DFT results

orthorhombic AuH3Rb4 (Pmmm); DFT-HSE06; calculated Eg (direct) 2.76 eV; calculated energy gap including spin-orbit interaction 2.67 eV; calculated minimum vertical band gap in the presence of SOC 2.67 eV
tetragonal MgRh2V (P4/mmm); DFT-r2SCAN; EFG tensor eigenvalue Vzz for Mg -0.01 ×10²¹ V/m²; EFG tensor eigenvalue Vzz for V -1.70 ×10²¹ V/m²; quadrupole asymmetry parameter for vanadium 0.91; magnitude of e²qQ/h at the V site 2.14 MHz; maximum vanadium nuclear quadrupole resonance (NQR) frequency 0.419 MHz; EFG tensor eigenvalue Vzz for Rh -2.03 ×10²¹ V/m²